At the r2SCAN+rVV10 level, Er7IrI12 (No. 148) (remark: 4f levels left out) shows an energy above the ground-state hull of 0.0 meV atom⁻¹, a density of 6.64 g cm⁻³ and a DFT+SOC formation energy of -1.445 eV/atom.